Simulation summary

Sr2HfZn [Pmma]
functional: PET-MAD, harmonic, on a structure that the potential relaxed and DFT didn't
lowest optical phonon at Γ (negative if imaginary) by a learned potential: 4 cm⁻¹
highest phonon at Γ without the LO shift by a learned potential: 170 cm⁻¹
lowest phonon among the waves that double the cell (negative if imaginary) by a learned potential: 2 cm⁻¹
most imaginary phonon (negative, or 0 if there is none) by a learned potential: 0 cm⁻¹
top of the phonon spectrum by a learned potential: 180 cm⁻¹
mean phonon frequency by a learned potential: 94 cm⁻¹